Simulation summary

We ran HSE on Br2CuI2In (P1) and found that its calculated minimum vertical gap between the valence and conduction bands is 2.48 eV, its calculated fundamental gap including spin–orbit effects is 2.34 eV and its calculated minimum vertical band gap in the presence of SOC is 2.34 eV. When Ca2Cu7Zn3 (P2/m) is calculated with r²SCAN, the worst-axis resistivity scaling figure of merit ρ_0 × λ is 14.2 ×10⁻¹⁶ Ω m². We ran r²SCAN on Ag3F6I2Os (C2/m) and found that its density-of-states mass of conduction electrons is 26 mₑ, its effective density of states in the conduction band at 300 K is 3.4e+21 cm^-3, its splitting between the lowest CB and the next like-spin CB is 0.00 eV, its hole effective mass m_h* is 1.2 mₑ, its hole DOS mass m_dh is 1.8 mₑ and its VB effective density of states at 300 K is 5.9e+19 cm^-3. We ran HSE on (NF3)2·HF (C2) and found that its calculated minimum vertical gap between the valence and conduction bands is 8.88 eV.